Ag₂SOH₂ [Pmn2₁]; DFT-PBEsol; crystallographic density Dx 5.350 g/cm^3; average nearest-neighbor distance 1.519 Å; lattice constant a 6.179 Å; lattice parameter b 5.385 Å; c 4.958 Å; average nearest-neighbor distance at the 2-coordinate Ag site 2.305 Å
Y₂CuGe₄O₁₂ [P-1]; r2SCAN+U; crystallographic density Dx 4.78 g/cm^3; energy relative to competing phases 19 meV/atom
Zn₃O₂S [P2₁]; r2SCAN+rVV10; crystallographic density Dx 5.20 g/cm^3; energy relative to competing phases 52 meV/atom; cohesive energy (E_coh) 3.69 eV per atom
LuNbO₄ [F-43m]; DFT-r2SCAN; crystallographic density Dx 2.981 g/cm^3; average nearest-neighbor distance 1.881 Å; lattice constant a 9.043 Å; average nearest-neighbor distance at the 4-coordinate Lu site 2.073 Å
Cu₂CdSnTe₃S [Cm]; r2SCAN+rVV10; crystallographic density Dx 5.88 g/cm^3; energy relative to competing phases 32 meV/atom; cohesive energy (E_coh) 3.25 eV per atom
Ir₂NbGa [P4/nmm]; DFT-r2SCAN; crystallographic density Dx 14.84 g/cm^3; energy relative to competing phases 269 meV/atom; cohesive energy (E_coh) 6.25 eV per atom; total density of states (TDOS) at EF 0.60 per eV per atom
YAg₃Sb₂ [P-3m1]; DFT-PBEsol; crystallographic density Dx 8.403 g/cm^3; average nearest-neighbor distance 2.848 Å; lattice constant a 4.580 Å; c 7.135 Å; average nearest-neighbor distance at the 6-coordinate Y site 3.104 Å
KNa₂CuO₂ [I4mm], no spin; DFT-r2SCAN; crystallographic density Dx 2.98 g/cm^3; cohesive energy (E_coh) 3.33 eV per atom